Sr3YRhO6 (R-3c) by r2SCAN meta-GGA -> heat of formation -2.82 eV/atom